DFT results

Pb3S2Se (I4/mmm) by PET-MAD-S 1.6 (machine-learned potential) -> unit cell volume 332.2 Å³, number of atoms in the cell 12, volume per atom 27.69 Å³
sodium vanadium oxide Na4V2O7 (C2/c) by r2SCAN -> unit cell volume (52 atoms) 769.6 Å³, volume per atom 14.80 Å³
titanium zirconium selenide Ti4ZrSe10 (P-3m1) by r2SCAN+D3(BJ) -> unit cell volume 337.4 Å³, number of formula units Z 1
intermetallic ZrIr5AuAl3 (I4/mmm) by r2SCAN -> unit cell volume 585.6 Å³, number of atoms in the cell 40
Na(NH3)I (P21/m) by r2SCAN+rVV10 -> unit cell volume (12 atoms) 202.4 Å³
BeCd2ZnTe4 (R3m) by SOGGA -> unit cell volume (hexagonal axes, Z = 3) 699.6 Å³
CaCuGa4 (Cmcm) by revTPSS -> unit cell volume (Z = 4) 418.3 Å³, volume per atom 17.43 Å³
Nb3CN2 (R32) by PBE -> unit cell volume (hexagonal axes) 200.1 Å³, number of formula units Z 3, volume per atom 11.12 Å³